- PtNi₇Si₈ (P-1, No. 2): r2SCAN bulk modulus 182 GPa
- AlAu₈Cu₂ (C2/m, No. 12): r2SCAN unscreened plasma energy of free electrons 7.28 eV, least unscreened plasma energy over polarisations 6.93 eV, plasmonic quality −ε1/ε2 at 633 nm 1.8, sunlight absorbed by an opaque piece 23 %, daylight through a 10 nm film 45 %, width of hyperbolic range 0.00 eV
- YPdGe3 (Cmmm): r2SCAN permittivity at 633 nm (ε1) 1.1, permittivity at 633 nm (ε2) 19
- Al₂Ta₃C(001) surface (P4₁32, No. 213), 3.5 Å thick film: HSE06 computed band gap 0.00 eV
- CrSb2 (Pnnm): r2SCAN rms displacement along one axis at 298 K (Cr) 0.082 Å, rms displacement along one axis at 298 K (Sb) 0.087 Å
- V₃TiC₂N₂ (P-6m2, No. 187): PBEsol computed band gap 0.00 eV
- V4CrFe (P4/mmm), -1% biaxial strain in the (001) plane: PBEsol+DMFT largest lasting moment of a d shell in the paramagnet 0.197 μB, largest instantaneous moment of a d shell 1.916 μB, mass enhancement of the quasiparticles 1.280
- V₂NaO₄ (C2/c, No. 15): r²SCAN+U shear modulus 40 GPa, Young's modulus 103 GPa
- Ca₄Sb₂S (I-42d, No. 122): r²SCAN+rVV10 bulk modulus 41 GPa
- Mg₃N₂ (Pn-3m, No. 224): r2SCAN density 2.67 g/cm³, energy above competing phases 434 meV/atom, cohesive energy 3.43 eV/atom; vs lab value: Mg3N2 (Ia-3): cohesive energy = 442.96 kcal/mol (enthalpy of atomisation at 298.15 K); Mg3N2 (Mn2O3 type, Ia-3): density = 2.712 g/cm³
- Zn₃MgGe₄As₈ (P1, No. 1): HSE06 formation energy -0.25 eV/atom
- diyttrium carbide (0001) [R-3m] on top of zirconia (110) [P2₁/c]: r²SCAN+rVV10 shortest distance across 2.28 Å, interface dipole 1.65 eV
- P₄S₅ (P2₁, No. 4), start: r²SCAN: GW (G0W0@r²SCAN) computed band gap 3.78 eV
- Ga₃InBa₄ (Pmm2, No. 25): r2SCAN site moments (In) 0.07 μB
- TiP (R3m, No. 160): PBEsol volume 15.0 Å³/atom
- HfV2Ni4As4 (Pm): r2SCAN largest spin moment within a sphere 1.76 μB